| crystal | symmetry | functional | result |
|---|---|---|---|
| O'3-NiNaO2 | - | vdW-DF-cx | unit-cell volume 79.36 Å³; number of atoms in the cell 8 |
| La6InPbGe | P-6 | DFT-HSE06 | cell volume V 295.5 Å³; number of atoms in the cell 9 |
| Nb2Sn2Te5SSe2 | Cm | rVV10 | unit cell volume 708.2 Å³; number of formula units Z 2; volume per atom 29.51 Å³ |
| Cd3SSe2 | Imm2 | DFT-PBE | unit cell volume (12 atoms) 342.7 Å³ |
| Ga4In3 | Pbcm | DFT-r2SCAN | unit cell volume 610.4 Å³; number of atoms in the cell 28; volume per atom 21.80 Å³ |
| chalcopyrite MnGeAs2 | - | PBE+D3 | unit cell volume (16 atoms) 360.8 Å³ |
| Al6SbAs5 | Cm | DFT-HSE06 | unit cell volume 593.8 Å³; number of atoms in the cell 24 |
| Li16Nb2P8O | R-3 | MACE-MPA-0 (machine-learned potential) | unit-cell volume (hexagonal axes) 1300 Å³; number of formula units Z 3; volume per atom 16.05 Å³ |